DFT results

Compound, Symmetry, Method, Result
rhombohedral tantalum diboride, No. 166, PBE, "cell volume V (hexagonal axes, Z = 6) 176.9 Å³"
L11 CoPt, -, MACE-MPA-0 (machine-learned potential), cell volume V (hexagonal axes) 82.25 Å³; number of atoms in the cell 6